DFT results

According to r2SCAN+U, Rb2Cu3CoF12 (space group P-1) has an atomic volume of 14.5 Å3/atom.

At the r2SCAN level, ordered BaHf0.5Ti0.5N2 (space group P4mm) (evaluated at temperature T = 300 K) shows a κL,a of 7.7 W/(m K), a phonon thermal conductivity along b of 7.7 W/(m K) and a κ_lat (c axis) of 4.8 W/(m K).

According to r2SCAN+rVV10, Rb2TiP2 (space group Ibam) has a main component Vzz of the EFG tensor at Rb of -3.41 ×10²¹ V/m², a η of the EFG at Rb of 0.65, a size of the Rb NMR quadrupolar coupling CQ of 11.0 MHz, a highest pure quadrupole resonance frequency of rubidium of 5.88 MHz, a main component Vzz of the EFG tensor at Ti of -5.18 ×10²¹ V/m² and a η of the EFG at Ti of 0.03.

According to r2SCAN, Ir3Cd7 (space group Im-3m) has an atomic volume of 21.0 Å3/atom.

According to r2SCAN, YbNi4P2 (space group P4_2/mnm) has a G of 83.1 GPa, a Young's modulus of 215 GPa, a Poisson's ratio (μ) of 0.30, a ρ of 8.89 g/cm³, a bulk modulus B of 175 GPa and a universal anisotropy of 0.33.

According to GW (G0W0@r2SCAN), SrMnF6 (space group R-3m) has a computed min. direct gap of 6.48 eV, a computed Eg (with SOC) of 6.45 eV, a magnitude of the valence-band-edge exchange splitting of 0.72 eV, a magnitude of the conduction-band-edge exchange splitting of 0.05 eV, a spectral weight of the quasiparticle peak at the VBM of 0.74 and a CBM quasiparticle weight Z of 0.76.

At the r2SCAN level, ScHfCo10 (space group Pmmm) shows a Sc 3d PDOS per atom integrated over occupied states of 1.9, an EF-referenced center of mass of the occupied Sc 3d partial DOS of -2.38 eV, a Hf 5d PDOS per atom integrated over occupied states of 3.1, an EF-referenced center of mass of the occupied Hf 5d partial DOS of -2.93 eV, a Co 3d PDOS per atom integrated over occupied states of 7.8 and an EF-referenced center of mass of the occupied Co 3d partial DOS of -2.90 eV.

At the r2SCAN+rVV10 level, rock-salt neptunium monotelluride shows an interband part of Im ε(ω) at a photon energy of 3 eV of 3.9 and an interband part of Im ε(ω) at a photon energy of 5 eV of 7.5.

At the PET-OMat-S (machine-learned potential) level, Nb10Si7 (space group P-31m) shows a heat of formation of -0.60 eV per atom.

According to r2SCAN with HSE06 band edges, the V(B) defect in Tb3WO6(BO3) (space group P6_3) (remark: further charges may be stable; 4f levels left out) has a (3+/2+) charge transition level above the VBM of 0.82 eV, a (3+/2+) charge transition level below the CBM of 4.04 eV, a (2+/+) charge transition level above the VBM of 1.20 eV, a (2+/+) charge transition level below the CBM of 3.66 eV, a (+/−) charge transition level above the VBM of 2.35 eV and a (+/−) charge transition level below the CBM of 2.52 eV.

At the PBEsol level, Pd2B (space group Pnnm) shows a heat of formation of -0.30 eV per atom.

At the r2SCAN+rVV10 level, RaFe2Se4 (space group I4/m) (evaluated at temperature T = 600 K) shows a κL along a in a single 100 nm grain of 0.34 W/(m K), a b-axis lattice thermal conductivity of a single 100 nm grain of 0.34 W/(m K) and a κL along c in a single 100 nm grain of 1.1 W/(m K).

According to PBEsol, RbAlBrCl5 (space group P1) has a Hill-averaged shear modulus GH of 2.32 GPa, a Young's modulus E in the Hill approximation of 6.04 GPa, a highest zone-center phonon frequency of the computed cell of 498.4 1/cm, an energy relative to the composition-weighted average of RbAlBr6 and RbAlCl6 in their P1 forms of -52.70 meV per atom, a Poisson's ratio (Hill) of 0.299 and a longitudinal sound speed in the polycrystalline material of 1.889 km/s.

According to r2SCAN+rVV10, lithium ditellurite (Li2Te2O5) (space group P2_1/c) has an elastic stiffness constant C44 of 58.8 GPa, an elastic stiffness constant C55 of 40.9 GPa, an elastic stiffness constant C66 of 26.2 GPa, an elastic stiffness constant C15 of -9.7 GPa, an elastic stiffness constant C25 of -10.8 GPa and an elastic stiffness constant C35 of -34.6 GPa.

At the r2SCAN+U level, ZnMnAsO6 (space group P-31c) (at 600 K) shows a median mean free path of heat carriers of 6.9 nm, a median group velocity of heat-carrying phonons of 3.3 km/s and a τ_median of heat-conducting phonons of 2.3 ps.

At the PBEsol+DMFT at 600 K with a fixed double counting level, ZrNiAsH (space group P-6m2) shows a spectral weight on magnetic ions normalised to the total at the poorer edge of the DMFT energy gap, assigned 0 if there is no gap or a broad band sets it of 0.00 %.

At the HSE06 level, BaLaMn2O5 (space group P4/mmm) shows a computed Eg of 0.00 eV.

According to r2SCAN+rVV10 with HSE06 band edges, SrZnO2(001) on top of BiO2(100) has an Ev(SrZnO2) - Ev(BiO2) of 1.09 eV and an Ec(SrZnO2) - Ec(BiO2) of 2.63 eV.

According to r2SCAN, La8AgSn2 (space group C2/m) has a La 5d partial density of states at the Fermi level per eV per La atom of 1.09, a La 4f partial density of states at the Fermi level per eV per La atom of 0.12, an Ag 4d partial density of states at the Fermi level per eV per Ag atom of 0.078, a Sn 5s partial density of states at the Fermi level per eV per Sn atom of 0.020 and a Sn 5p partial density of states at the Fermi level per eV per Sn atom of 0.20.

At the r2SCAN+rVV10 level, GaAs(110) covered by SrF2(110) shows a separation work of 0.65 J m-2, a d_min across the interface of 2.03 angstrom and an interface dipole potential step of -2.79 eV.

At the r2SCAN level, K3Y2ScO6 (space group C2/m) shows an O 2p PDOS per atom integrated over occupied states of 5.1 and a mean energy of the filled oxygen 2p states measured from the valence band edge of -1.14 eV.

At the r2SCAN+D4 level, Pt2GaGeSe8 (space group C2/m) shows a G of 26 GPa and a Young's modulus of 66 GPa.

According to r2SCAN with HSE06 band edges, the interface between Ti2Pd3 and Ga2AsSb(001) (remark: this method failed its lab check) has a ΦBn of 0.18 eV and a ΦBp of 0.24 eV.

According to PBEsol, Ti6PdSn (space group P-3) has a heat of formation of -0.39 eV per atom.

According to r2SCAN+U, RbPu2Br5 (space group I4/mcm) has a magnitude of the spin contribution to the plutonium magnetic moment in the presence of SOC of 5.40 μ_B and a spin contribution to the total magnetic moment with SOC of 11.74 μB per formula unit.

According to r2SCAN, La3Cu2Zn9 (space group Immm) has a Drude plasma frequency of 2.89 eV, an rms band velocity at the Fermi level of 3.46 ×10⁵ m/s, a ρλ of 22.2 ×10⁻¹⁶ Ω m², a smallest intraband plasma frequency of 2.55 eV, a plasma frequency along the direction where it is highest of 3.41 eV and a resistivity scaling figure of merit ρλ for the best axis of 17.0 ×10⁻¹⁶ Ω m².

At the HSE06 level, Lu10CuAu (space group I4/mmm) shows a computed Eg of 0.00 eV.

According to r2SCAN, Bi4Mg(P2O7)4 (space group P1) has an effective mass of holes at an angle of 5° to [1−10] of 2.4 m_e and a hole band mass in a direction inclined at 24° to [100] of 12 m_e.

According to r2SCAN, CaFe2Al2B (space group P4/mmm) has a bulk elastic modulus of 90 GPa.

According to r2SCAN, Sc5Pt4Ge6 (space group Immm) has a computed Eg of 0.00 eV.

At the r2SCAN level, MgHf3Mn2 (space group P4/mmm) shows a main component Vzz of the EFG tensor at Mg of -0.27 ×10²¹ V/m², a η of the EFG at Mg of 0.00, a size of the Mg NMR quadrupolar coupling CQ of 1.31 MHz, a highest pure quadrupole resonance frequency of magnesium of 0.392 MHz, a main component Vzz of the EFG tensor at Mn of 1.90 ×10²¹ V/m² and a η of the EFG at Mn of 0.00.

According to r2SCAN with HSE06 band edges, the Cl(S) defect in ordered AgTe0.5S1.5 (space group Cc) (4a site at (0.26, 0.46, 0.68)) has a spectral width of the emission at T = 300 K (e⁻ capture, initial q = +1) of 0.42 eV.